Computed values

With r2SCAN+rVV10, we obtain for K3WOS3Cl in Pca21 an elastic stiffness constant C44 of 11.6 GPa, an elastic stiffness constant C55 of 12.0 GPa and an elastic stiffness constant C66 of 12.6 GPa.
With r2SCAN+rVV10, we obtain for ScPSe₂S₂ in P1̄ an elastic stiffness constant C11 of 92.1 GPa, an elastic stiffness constant C12 of 13.0 GPa, an elastic stiffness constant C13 of 15.2 GPa, an elastic stiffness constant C22 of 75.9 GPa, an elastic stiffness constant C23 of 10.1 GPa and an elastic stiffness constant C33 of 28.7 GPa.
With r2SCAN+rVV10, we obtain for C10H10Cl6N2O2U in P-1 an elastic stiffness constant C24 of -4.5 GPa, an elastic stiffness constant C25 of -1.5 GPa, an elastic stiffness constant C26 of 2.9 GPa, an elastic stiffness constant C34 of -1.4 GPa, an elastic stiffness constant C35 of 1.2 GPa and an elastic stiffness constant C36 of 1.5 GPa.
With r2SCAN+rVV10, we obtain for AsF₅ in I4/m an elastic stiffness constant C16 of -0.1 GPa.